DFT results

Calculations on Rh2Sn5 (C2/c, #15) with r2SCAN meta-GGA yield a states at Fermi level with spin-orbit coupling of 0.42 per eV per atom.

With r2SCAN meta-GGA, we obtain for AgMnOTe (P4/nmm, #129) a states at Fermi level with spin-orbit coupling of 0.23 per eV per atom.

With r2SCAN+rVV10, we obtain for SrAuSb (P6_3/mmc, #194) a states at Fermi level with spin-orbit coupling of 0.03 per eV per atom.

Calculations on Ba5GaI4 (I4/m, #87) with r2SCAN+rVV10 yield a states at Fermi level with spin-orbit coupling of 0.34 per eV per atom.

With r2SCAN meta-GGA, we obtain for Zr10VBi5 (I422, #97) a states at Fermi level with spin-orbit coupling of 0.59 per eV per atom.

Calculations on MgAuO2 (Cmmm, #65) with r2SCAN meta-GGA yield a states at Fermi level with spin-orbit coupling of 0.11 per eV per atom.

Calculations on TaPd5Zn4 (P4/mmm, #123) with r2SCAN meta-GGA yield a states at Fermi level with spin-orbit coupling of 0.34 per eV per atom.

Calculations on Hf6IrBi2 (P-62m) with r2SCAN meta-GGA yield a states at Fermi level with spin-orbit coupling of 0.51 per eV per atom.

Calculations on SrHg2Sn2 (C2/m, #12) with r2SCAN meta-GGA yield a states at Fermi level with spin-orbit coupling of 0.20 per eV per atom.

Calculations on Ba2AgTe4 (P-4m2, #115) with r2SCAN+rVV10 yield a states at Fermi level with spin-orbit coupling of 0.31 per eV per atom.

Calculations on HfZrIr2 (Cmcm, #63) with r2SCAN meta-GGA yield a states at Fermi level with spin-orbit coupling of 0.33 per eV per atom and a cohesive energy with spin-orbit coupling of 7.13 eV/atom.

With r2SCAN+rVV10, we obtain for NiBi2 (P-3m1, #164) a states at Fermi level with spin-orbit coupling of 0.55 per eV per atom.

With r2SCAN meta-GGA, we obtain for Ca2Pt2InGa3 (Cm, #8) a states at Fermi level with spin-orbit coupling of 0.39 per eV per atom.

Calculations on CaIrGe (P4/nmm, #129) with r2SCAN meta-GGA yield a states at Fermi level with spin-orbit coupling of 0.54 per eV per atom.

Calculations on AuGaSn (F-43m) with r2SCAN meta-GGA yield a states at Fermi level with spin-orbit coupling of 0.32 per eV per atom.

Calculations on Ag4Au4Sb (I4/mmm, #139) with r2SCAN meta-GGA yield a states at Fermi level with spin-orbit coupling of 0.30 per eV per atom.

With r2SCAN meta-GGA, we obtain for Zr2Ni3Pt3 (Pmmm, #47) a states at Fermi level with spin-orbit coupling of 0.21 per eV per atom and a cohesive energy with spin-orbit coupling of 5.81 eV/atom.

With r2SCAN meta-GGA, we obtain for WFeRhIr (I-4m2) a states at Fermi level with spin-orbit coupling of 0.51 per eV per atom and a cohesive energy with spin-orbit coupling of 6.18 eV/atom.

Calculations on 3R-tantalum carbosulfide with r2SCAN+rVV10 yield a states at Fermi level with spin-orbit coupling of 0.27 per eV per atom and a cohesive energy with spin-orbit coupling of 7.00 eV/atom.

With r2SCAN+rVV10, we obtain for CsCuAmS3 (Cmcm, #63) a states at Fermi level with spin-orbit coupling of 0.44 per eV per atom.

With r2SCAN meta-GGA, we obtain for Zr8C3Sb2N3 (P-3m1, #164) a states at Fermi level with spin-orbit coupling of 0.41 per eV per atom.

With r2SCAN+rVV10, we obtain for In2Sn3Bi2 (Pnnm, #58) a states at Fermi level with spin-orbit coupling of 0.45 per eV per atom.

With r2SCAN meta-GGA, we obtain for CaMg14Sb (Amm2) a states at Fermi level with spin-orbit coupling of 0.38 per eV per atom.

Calculations on Rb2Au3Tl (Pmma, #51) with r2SCAN meta-GGA yield a states at Fermi level with spin-orbit coupling of 0.10 per eV per atom.

With r2SCAN+rVV10, we obtain for SrLa4Te5 (C2/m, #12) a states at Fermi level with spin-orbit coupling of 0.55 per eV per atom.

With r2SCAN meta-GGA, we obtain for Ta4Nb2W5 (P-1, #2) a states at Fermi level with spin-orbit coupling of 0.83 per eV per atom and a cohesive energy with spin-orbit coupling of 7.38 eV/atom.

Calculations on Pt9CuAl2 (P4/mmm) with r2SCAN meta-GGA yield a states at Fermi level with spin-orbit coupling of 0.95 per eV per atom and a cohesive energy with spin-orbit coupling of 5.27 eV/atom.

With r2SCAN meta-GGA, we obtain for CaPd2Sb2 (P4/nmm, #129) a states at Fermi level with spin-orbit coupling of 0.42 per eV per atom.

With r2SCAN meta-GGA, we obtain for V4Pt5Au (P4/mmm) a states at Fermi level with spin-orbit coupling of 0.62 per eV per atom.

With r2SCAN meta-GGA, we obtain for LiEr3Hg2 (Cmmm) a states at Fermi level with spin-orbit coupling of 0.88 per eV per atom.

Calculations on VOs (Pm-3m) with r2SCAN meta-GGA yield a states at Fermi level with spin-orbit coupling of 0.80 per eV per atom and a cohesive energy with spin-orbit coupling of 6.53 eV/atom.

With r2SCAN+rVV10, we obtain for Bi2In2Te5 (P-3m1, #164) a states at Fermi level with spin-orbit coupling of 0.44 per eV per atom.